Computed values

Calculations on Mo₂Se₃Te (Pmn2₁) with PBE+D3(BJ) yield a cell volume of 251.2 Å³ and a number of formula units Z of 2. Calculations on Ba₂CdCl₆ (P2₁/c) with r²SCAN+rVV10 yield a unit cell volume (Z = 2) of 508.0 Å³ and a volume per atom of 28.22 Å³. With HISS, we obtain for MnPd2Co3 (C2/m) a unit cell volume (Z = 2) of 170.2 Å³ and a volume per atom of 14.18 Å³. Calculations on AuAl₂TiS₅ (P2₁/m) with r²SCAN+rVV10 yield a cell volume (Z = 4) of 681.1 Å³ and a volume per atom of 18.92 Å³. With PBEsol, we obtain for Ta₄C₃P (R3̄m) a cell volume V (hexagonal axes, Z = 3) of 291.4 Å³. With MACE-MPA-0 (machine-learned potential), we obtain for YZnPO (R-3m) a conventional cell volume (hexagonal axes, 24 atoms) of 406.5 Å³ and a volume per atom of 16.94 Å³. With r²SCAN, we obtain for ScCr₂Nb₃O₁₂ (P2/c) a unit cell volume of 393.8 Å³, a number of atoms in the cell of 36 and a volume per atom of 10.94 Å³. With LDA, we obtain for Be₃Cu₅S₆Se₂ (P3m1) a cell volume (16 atoms) of 256.9 Å³ and a volume per atom of 16.06 Å³. With r²SCAN, we obtain for HfReSi (P6̄2m) a conventional cell volume of 140.8 Å³ and a number of atoms in the cell of 9. With PBE, we obtain for Na5I4Cl (Cmc21) a volume of the unit cell of 1359 Å³ and a number of atoms in the cell of 40. With r²SCAN+D3(BJ), we obtain for La₂GeI₂ (R3̄m) a cell volume (hexagonal axes, 15 atoms) of 565.3 Å³. Calculations on SnHfSi₂O₈ (Pmmm) with MACE-MPA-0 (machine-learned potential) yield a cell volume V (12 atoms) of 125.9 Å³. With r²SCAN, we obtain for ThMg2 (Fd-3m) a unit cell volume (Z = 8) of 626.4 Å³ and a volume per atom of 26.10 Å³. Calculations on KBaI₃ (Cmcm) with r²SCAN yield a conventional cell volume (20 atoms) of 967.3 Å³. Calculations on Rb₃Sm₃US₈ (R3̄m) with r²SCAN+rVV10 yield a unit-cell volume (hexagonal axes) of 1346 Å³, a number of formula units Z of 3 and a volume per atom of 29.90 Å³. Calculations on NbMoC (Fdd2) with r²SCAN+rVV10 yield a unit cell volume (Z = 16) of 626.9 Å³.